Computed values

Q: What does r2SCAN+U give for CaMo2O(PO4)2 in Pnma?
A: The b-axis hole effective mass is 1.2 m₀ and the mh* (∥ c) is 24 m₀.

Task: estimate the r2SCAN+U result for CaNiMnO(PO₄)₂ in Pnma.
Answer: b-axis hole effective mass 4.8 m₀

Q: What does r2SCAN give for Sr₂La₂MgTi₃O₁₂ in P2₁/c?
A: The mh* (∥ c) is 1.4 m₀ and the b-axis hole effective mass is 3.0 m₀.

Q: What does r2SCAN+rVV10 give for Rb₃KO₂ in C2/m?
A: The b-axis hole effective mass is 4.7 m₀, the hole effective mass mh* normal to the (001) plane is 5.9 m₀ and the m*h,a is 8.8 m₀.